Q: What does DFT-r2SCAN give for Bi substituting for Ca in CaCl2 [Pbcn] (1 in 8)?
A: The theoretical widest gap near the Fermi level is 2.795 eV and the theoretical gap between filled and empty levels is 1.276 eV.
In the lab, undoped CaCl2 (Pnnm) shows a band gap of 10.5 eV (single crystal, XPS and quantum yield).

Task: estimate the HSEsol result for Mo4Se5Te3 [Pm].
Answer: theoretical widest gap near the Fermi level 1.143 eV and theoretical gap between filled and empty levels 1.143 eV

Q: What does DFT-HSE06 give for Pb_{Ge} in Li2VGeO5 [No. 129] (substitution level 1/4) (remark: doubtful)?
A: The theoretical widest gap near the Fermi level is 2.358 eV.

Q: What does DFT-HSE06 give for Pb_{In} (site 2 of 2) in Sc3In2AlN6 [No. 38] (doped with 8.33% lead)?
A: The theoretical widest gap near the Fermi level is 1.957 eV and the theoretical gap between filled and empty levels is 0.000 eV.

Q: What does DFT-PBEsol give for V_{O}× (site 3 of 5) in Lu2GeSiO7 [No. 8] (supercell size: 33 atoms)?
A: The theoretical widest gap near the Fermi level is 3.876 eV and the theoretical gap between filled and empty levels is 3.876 eV.

Q: What does LC-ωPBE give for Cd_{i}× in RbKCd2As2 [No. 99] (supercell size: 24 atoms)?
A: The theoretical widest gap near the Fermi level is 3.830 eV and the theoretical gap between filled and empty levels is 3.830 eV.

Task: estimate the DFT-HSE06 result for V_{Sb}× in In3GaAs3Sb [No. 25] (supercell size: 32 atoms) (remark: doubtful: a hybrid seldom loses a moment, so this one has probably kept a false state from its start).
Answer: theoretical widest gap near the Fermi level 0.502 eV, theoretical gap between filled and empty levels 0.000 eV, net spin moment of the cell 0.000 μB and largest spin moment on one atom 0.000 μB

Q: What does DFT-HSE06 give for Cs_{i}× in Cs2TaOCl5 [No. 107] (supercell size: 36 atoms)?
A: The theoretical widest gap near the Fermi level is 3.769 eV, the theoretical gap between filled and empty levels is 0.000 eV and the largest spin moment on one atom is 0.179 μB.

Q: What does DFT-HSE06 give for Al_{Ga} (site 2 of 3) in In2Ga5Sb7 [No. 119] (substitution level 1/10)?
A: The theoretical widest gap near the Fermi level is 0.562 eV and the theoretical gap between filled and empty levels is 0.562 eV.

Q: What does DFT-HSE06 give for ordered GaP0.8Sb0.2 [No. 8]?
A: The theoretical widest gap near the Fermi level is 0.629 eV and the theoretical gap between filled and empty levels is 0.629 eV.

Task: estimate the GW (G0W0@r2SCAN) result for Cu2CdSiS4 [Pmn21].
Answer: theoretical widest gap near the Fermi level 1.757 eV and theoretical gap between filled and empty levels 1.757 eV
In the lab, it shows a band gap of 2.45 eV (orthorhombic).

Task: estimate the r2SCANh result for Hf3Ti2S2Se8 [No. 12].
Answer: theoretical widest gap near the Fermi level 0.710 eV and theoretical gap between filled and empty levels 0.710 eV